DFT results

r²SCAN run on La2Ru3B5 (space group C2, No. 5) finished: density of states at the Fermi energy = 0.45 per eV per atom